With r2SCAN meta-GGA, we obtain for La2Pd2O5 (P42/m, tetragonal) an elastic tensor component C11 of 215 GPa, an elastic tensor component C12 of 99.7 GPa, an elastic tensor component C13 of 98.0 GPa, an elastic tensor component C33 of 285 GPa, an elastic tensor component C44 of 48.7 GPa and an elastic tensor component C66 of 60.7 GPa.
With r2SCAN meta-GGA, we obtain for Ta2VMn (P4/mmm, tetragonal) an elastic tensor component C11 of 358 GPa, an elastic tensor component C12 of 131 GPa, an elastic tensor component C13 of 98.2 GPa, an elastic tensor component C44 of 88.1 GPa and an elastic tensor component C66 of 80.5 GPa.